formula & space group & functional & result \\
\hline
C1 Ge2 La1 Ta2 & P4/mmm, tetragonal & PBEsol & volume of the unit cell (6 atoms) 107.0 Å³ \\
Al12 Ir7 La2 & P$\bar{6}$, hexagonal & r2SCAN & volume of the unit cell 346.7 Å³; number of atoms in the cell 21 \\
Al1 Fe6 Sn1 & P$\bar{6}$m2, hexagonal & r2SCAN & volume of the unit cell (Z = 1) 105.4 Å³ \\
F8 I3 Sb1 & P$\bar{1}$, triclinic & r2SCAN+D3(BJ)-ATM & volume of the unit cell (Z = 1) 262.7 Å³ \\